tetragonal ordered Mg0.5Zn0.5Te (I-42d) | PET-OMAD-S (machine-learned potential) | minimum optical phonon frequency ω_min at the Γ point (imaginary modes negative): 50.48 cm-1